1. cubic Mn4Co8Sn3Pb (space group Pm-3m, #221): r2SCAN+rVV10 cell volume V 211.9 Å³, number of atoms in the cell 16
2. tetragonal AgSn2Bi3 (space group P4/mmm, #123): r2SCAN+rVV10 cell volume V (6 atoms) 179.9 Å³
3. Pt4Ag (space group C2/m): EAM (force field) cell volume V 152.3 Å³, number of atoms in the cell 10, volume per atom 15.23 Å³
4. Ca3GeH2 (space group Cmcm): r²SCAN cell volume V 488.9 Å³, number of formula units Z 4, volume per atom 20.37 Å³
5. tetragonal TiMo2Ga (space group P4/mmm, #123): r²SCAN cell volume V 61.28 Å³, number of formula units Z 1
6. ilmenite-type MgSiO3: r²SCAN cell volume V (hexagonal axes, Z = 6) 262.3 Å³
7. cubic Pt3Al (space group Pm-3m, #221): LAK cell volume V (4 atoms) 60.59 Å³
8. SiAs2O5 (space group Pbcm): HSEsol cell volume V 513.6 Å³, number of formula units Z 4
9. tetragonal Co3Ni3Sb2 (space group P4mm, #99): GGA-PBEsol cell volume V 98.03 Å³, number of formula units Z 1
10. hexagonal Ho3CuSiSe7 (space group P63, #173): r²SCAN cell volume V 548.6 Å³, number of formula units Z 2
11. tetragonal BeZnGe2Bi4 (space group I-4, #82): SevenNet-l3i5 (machine-learned potential) cell volume V (Z = 2) 492.9 Å³
12. orthorhombic Ga4N2PAs (space group Pmm2, #25): r²SCAN cell volume V 127.4 Å³, number of atoms in the cell 8
13. cubic InSb (space group Pa-3, #205): CHGNet 0.3.0 (machine-learned potential) cell volume V (16 atoms) 538.8 Å³
14. CoPtGeSi (space group Pmc21): HSE cell volume V (Z = 2) 109.1 Å³
15. zinc blende GaP (space group F-43m, #216): PBE+D3 cell volume V 164.4 Å³, number of formula units Z 4
16. CdMg4O5 (space group I4/mmm): MACE-MPA-0 (machine-learned potential) cell volume V 213.2 Å³, number of formula units Z 2, volume per atom 10.66 Å³